Simulation summary

Formula & Symmetry & Theory & Result \\
\hline
CsHgScSe3 (cesium mercury scandium selenide) & Cmcm, no. 63 & r2SCAN meta-GGA & conventional cell volume 719.5 Å³; number of atoms in the cell 24 \\
V2Cu3Pd3 & Fmmm & MACE-MPA-0 (machine-learned potential) & conventional cell volume 445.0 Å³; number of formula units Z 4 \\
SrPbTi2O6 & Pmm2 & MACE-MPA-0 (machine-learned potential) & conventional cell volume 128.6 Å³; number of formula units Z 1 \\
Al2SnO5 (aluminum tin oxide) & Cmcm, no. 63 & r²SCAN+rVV10 & conventional cell volume 347.8 Å³; number of atoms in the cell 32 \\
CoRh2Al4 intermetallic & P4/mmm, no. 123 & r2SCAN meta-GGA & conventional cell volume (Z = 1) 99.26 Å³; volume per atom 14.18 Å³ \\
Y2PtSn2 & C2/m & r2SCAN meta-GGA & conventional cell volume (Z = 4) 485.6 Å³; volume per atom 24.28 Å³ \\
Ca4ZnO5 & C2/m & r2SCAN meta-GGA & conventional cell volume (20 atoms) 258.4 Å³ \\
Na2AgScF6 (sodium silver scandium fluoride) & Fm-3m, no. 225 & DFT (PBEsol) & conventional cell volume 647.1 Å³; number of atoms in the cell 40 \\